Crystal & Symmetry & Theory & Result \\
\hline
LaCuGa3 & I4mm & DFT (PBE) & total magnetic moment 0.00 μB per formula unit \\
LiYZn$_2$S$_4$ & #164 & r2SCAN+rVV10 & magnetic moment per formula unit 0.00 μB \\